Computed values

CsLuPoTe in I2_12_12_1 | HSEsol | unit cell volume (16 atoms): 771.0 Å³
Bi2O2(C2O4) in I-42m | rev-vdW-DF2 | cell volume V (Z = 2): 280.6 Å³ | volume per atom: 14.03 Å³
Ac4AsP3 in Pm-3m | r2SCANh | conventional cell volume: 255.5 Å³ | number of formula units Z: 1
VTaC2 in P-6m2 | DFT-PBEsol | unit cell volume (Z = 1): 46.93 Å³